Compound & Symmetry & Theory & Formation energy [eV per atom] \\
\hline
PrRuSn & Pnma & DFT (r2SCAN) & -0.5 \\
Hf2S3 & R3m, no. 160 & DFT (r2SCAN) & -1.6 \\
LaAcNi4P4 & Cmmm & DFT (r2SCAN) & -1.0 \\
BaFeGe2O6 & I4/mmm, no. 139 & DFT (r2SCAN) & -2.0 \\